Calculated properties

| crystal | space group | functional | result |
|---|---|---|---|
| monoclinic In4PAs2Sb | Cm | GGA-PBE | cell volume (16 atoms) 491.5 Å³; volume per atom 30.72 Å³ |
| Zr2CuPdAl2 | C2/m | GGA-PBEsol | cell volume (Z = 2) 195.7 Å³; volume per atom 16.31 Å³ |